compound  symmetry  method  DOS at EF [per eV per atom]
RbPbCo2Cl8  R-3  r2SCAN+U+rVV10  0.42